Calculated properties

Crystal; Space group; System; Method; Result; experiment
Ta6CoSn2; P-62m; -; DFT-r2SCAN; "EFG V_zz (Co) -1.61 ×10²¹ V/m²; η_Q(Co) 0.00; magnitude of e²qQ/h at the Co site 16.3 MHz; highest nuclear quadrupole resonance frequency of cobalt 3.50 MHz; EFG V_zz (Sn) 9.11 ×10²¹ V/m²; η_Q(Sn) 0.00"; -
C15H26Br2N2Zn; P1; -; r2SCAN+rVV10; "hole effective mass at 11° from the b axis 1.9 m₀; effective hole mass 25° away from the [110] direction 14 m₀; m_h at 4° to the (001) plane normal 28 m₀"; -
tetragonal SnMg2GeP4; I-4, no. 82; -; DFT-r2SCAN; mean atomic volume 23.5 Å^3/atom; -
cubic Mg2Ge3O8; P4332, no. 212; -; r2SCAN+U, scaled to measurement; r²SCAN+U emission energy E_em of Mn²⁺ 2.40 eV; -
zinc aluminate spinel; Fd-3m, no. 227; -; DFT-r2SCAN; formation enthalpy -2.90 eV per atom; formation enthalpy -2067 kJ/mol (cubic)
RbKNbCl6; P-31c; -; r2SCAN+rVV10; "magnitude of e²qQ/h at the K site 1.60 MHz; highest nuclear quadrupole resonance frequency of potassium 0.799 MHz; EFG V_zz (Nb) 14.6 ×10²¹ V/m²; η_Q(Nb) 0.06; magnitude of e²qQ/h at the Nb site 113 MHz; highest nuclear quadrupole resonance frequency of niobium 18.9 MHz"; -
SrTa2V2O11; Cm; -; DFT-HSE06; calculated energy gap 4.22 eV; -
monoclinic Ti2La2SiO9; C2/m, no. 12; self-trapped hole; DFT-r2SCAN; "self-trapping energy 0.75 eV; level position above the VBM 2.03 eV; distortion energy E_dist 1.28 eV; hopping activation energy E_a 0.23 eV"; -